Calculated properties

DFT (r2SCAN) gives BaPdGeSi₂ [I4mm, no. 107] a magnitude of C$_Q$(Ge) of 21.1 MHz, a highest NQR transition frequency for Ge of 3.51 MHz, an electric field gradient (EFG) V$_{zz}$ at silicon nuclei of 4.48 ×10²¹ V/m² and a η of the EFG at Si of 0.45.